When Ru₂Co₃PtAl₂ (space group Pmmm) is calculated with MACE-MPA-0 (machine-learned potential), the shear modulus (Hill average) is 67.69 GPa, the Young's modulus (Hill average) is 181.6 GPa, the Poisson's ratio (Hill average) is 0.341, the longitudinal speed of sound in a polycrystal is 5.277 km/s, the transverse speed of sound in a polycrystal is 2.590 km/s and the elastic Debye temperature is 369.0 K.
We ran DFT (PBEsol) on SrCaIn4O8 (space group F-43m) and found that its shear modulus (Hill average) is 34.13 GPa, its Young's modulus (Hill average) is 94.00 GPa, its elastic constant C11 is 150.9 GPa, its elastic constant C12 is 115.7 GPa and its elastic constant C44 is 53.11 GPa.
When GaS₂ (space group P1̄) is calculated with rev-vdW-DF2, the shear modulus (Hill average) is 14.39 GPa, the Young's modulus (Hill average) is 35.70 GPa and the Poisson's ratio (Hill average) is 0.240.
We ran PET-OMAD-S (machine-learned potential) on ZrPdAg (space group I4mm) and found that its shear modulus (Hill average) is 45.52 GPa, its Young's modulus (Hill average) is 123.0 GPa, its elastic constant C11 is 165.6 GPa, its elastic constant C12 is 143.6 GPa, its elastic constant C13 is 96.04 GPa and its elastic constant C33 is 232.8 GPa.